Computed values

| formula | symmetry | system | experiment | functional | remark | result |
|---|---|---|---|---|---|---|
| CsScPuBr6 | C2 | - | - | DFT-HSE06 | - | theoretical minimum direct band gap 0.90 eV |
| Be8SeO7 | P3m1 | - | - | DFT-r2SCAN | - | lattice thermal conductivity at 300 K, averaged over x, y and z 15.01 W m-1 K-1; basal-plane (⊥ c) lattice thermal conductivity at T = 300 K 13.55 W m-1 K-1; κph ∥ c at 300 K 17.93 W m-1 K-1; isotropic average of the lattice thermal conductivity tensor at 300 K in the absence of isotopic disorder 15.38 W m-1 K-1 |
| CuSc4C2S | P-6m2 | - | - | vdW-DF-cx | - | density of states within about 0.2 eV of the Fermi energy 0.475 states/eV per atom |
| Pd2In | R3m | - | - | PET-OMAD-S (machine-learned potential) | without LO-TO splitting | ω_max(Γ) 210 cm⁻¹ |
| Hg2TeBr3 | P2_1/c | - | - | r2SCAN+rVV10 | - | Te-site Vzz 44.0 ×10²¹ V/m²; asymmetry parameter of the electric field gradient at Te 0.49 |
| ZnSTe (Te fraction 0.8125)/ZnCdTe (Zn fraction 0.5625) interface on a (001) GaSb substrate | - | - | - | HSE06 with spin–orbit coupling | - | conduction-band offset (second layer minus the first layer) -0.056 eV; valence-band offset (first layer minus the second layer) -0.122 eV; theoretical bandgap of the first layer 1.760 eV; theoretical bandgap of the second layer 1.581 eV |
| ErRhB4 | Pbam | - | - | DFT-r2SCAN | - | density of states at the Fermi level 0.22 per eV per atom |
| LiCl | P63/mmc | - | LiCl (Fm-3m): band gap 9.5 eV (approximate, exciton absorption not clearly separated, optical absorption) | DFT-HSE06 | - | theoretical direct band gap 7.780 eV |
| YNiCu | Pmma | - | - | DFT-r2SCAN | - | stiffness coefficient c44 20.8 GPa; stiffness coefficient c55 15.9 GPa; stiffness coefficient c66 33.9 GPa |
| MgGa2O4 | P4_122 | 600 K | - | DFT-r2SCAN | - | phonon thermal conductivity 12 W m-1 K-1; κL (isotopically pure) 12 W m-1 K-1; phonon thermal conductivity for a grain size of 100 nm 6.4 W m-1 K-1; lattice thermal diffusivity 3.2 mm²/s; constant-volume heat capacity 3.76 MJ/(m³ K); anharmonic linewidth/frequency (heat-capacity-weighted, %) 2.2 |
| LaPdZn2Al | Imm2 | - | - | MACE-MPA-0 (machine-learned potential) | - | minimum optical phonon frequency ω_min at the Γ point (imaginary modes negative) 69.55 cm⁻¹ |
| Y3PtGa3 | C2/m | - | - | DFT-r2SCAN | - | ρλ along the worst axis 49.2 ×10⁻¹⁶ Ω m² |